{"compound": "Ti2VSe4", "space_group": "C2/m", "method": "r2SCAN", "net magnetic moment [μB per formula unit]": 0.00}
{"compound": "MoCoPt2", "space_group": "Pmma", "method": "r2SCAN", "remark": "the magnetic order is undecided", "magnetic moment per formula unit [μB]": 2.39}
{"compound": "MgZr4C2N3", "space_group": "Immm", "method": "r2SCAN", "total spin moment [μB/formula unit]": 0.00}
{"compound": "monoclinic ScOF", "method": "r2SCAN", "magnetic moment [μB/formula unit]": 0.00}
{"compound": "CuZr24W7N48", "space_group": "Cm", "method": "r2SCAN", "magnetic moment per formula unit [μB]": 0.00}
{"compound": "GaF3", "space_group": "P6_322", "method": "r2SCAN+U", "net moment per formula unit [μB]": 0.00}
{"compound": "Re3N", "space_group": "P63/mmc", "method": "r2SCAN", "net magnetic moment [μB per formula unit]": 0.00}
{"compound": "ReRuOsB6", "space_group": "Ama2", "method": "HSE06", "net moment per formula unit [μB]": 0.00}